{"compound": "BaAl4O7", "space_group": "Pnma", "system": "at 600 K", "method": "r2SCAN meta-GGA", "frequency below which heat is carried (50%) [cm-1]": 286, "frequency below which heat is carried (90%) [cm-1]": 614}
{"compound": "monoclinic BaCrFSe2", "space_group": "#11", "system": "at 600 K", "method": "r2SCAN meta-GGA", "frequency below which heat is carried (50%) [cm-1]": 41, "frequency below which heat is carried (90%) [cm-1]": 128}
{"compound": "monoclinic Ca5S6Sr", "space_group": "#12", "system": "at 300 K", "method": "r2SCAN meta-GGA", "frequency below which heat is carried (50%) [cm-1]": 76, "frequency below which heat is carried (90%) [cm-1]": 182}
{"compound": "hexagonal AlLa3Se7V", "space_group": "#173", "system": "at 600 K", "method": "r²SCAN+rVV10", "frequency below which heat is carried (50%) [cm-1]": 32, "frequency below which heat is carried (90%) [cm-1]": 102}
{"compound": "tetragonal CrO4Ta", "space_group": "#109", "system": "at 600 K", "method": "r²SCAN+U", "frequency below which heat is carried (50%) [cm-1]": 74, "frequency below which heat is carried (90%) [cm-1]": 246}
{"compound": "ahlfeldite (NiSeO3·2H2O)", "system": "at 300 K", "method": "r²SCAN+U", "frequency below which heat is carried (50%) [cm-1]": 56, "frequency below which heat is carried (90%) [cm-1]": 119}
{"compound": "cubic Cr2HgS4", "space_group": "#227", "system": "at 600 K", "method": "r2SCAN meta-GGA", "frequency below which heat is carried (50%) [cm-1]": 91, "frequency below which heat is carried (90%) [cm-1]": 197}
{"compound": "monoclinic AsFeP", "space_group": "#14", "system": "at 600 K", "method": "r2SCAN meta-GGA", "frequency below which heat is carried (50%) [cm-1]": 112, "frequency below which heat is carried (90%) [cm-1]": 227}
{"compound": "tetragonal CsMnP", "space_group": "#129", "system": "at 300 K", "method": "r²SCAN+rVV10", "frequency below which heat is carried (50%) [cm-1]": 43, "frequency below which heat is carried (90%) [cm-1]": 155}
{"compound": "monoclinic N3RuSr", "space_group": "#10", "system": "at 600 K", "method": "r2SCAN meta-GGA", "frequency below which heat is carried (50%) [cm-1]": 57, "frequency below which heat is carried (90%) [cm-1]": 210}
{"compound": "rhombohedral graphite (C)", "system": "at 600 K", "method": "r²SCAN+rVV10", "frequency below which heat is carried (50%) [cm-1]": 453, "frequency below which heat is carried (90%) [cm-1]": 890}
{"compound": "monoclinic Ba2LiN4Re", "space_group": "#11", "system": "at 600 K", "method": "r2SCAN meta-GGA", "frequency below which heat is carried (50%) [cm-1]": 45, "frequency below which heat is carried (90%) [cm-1]": 365}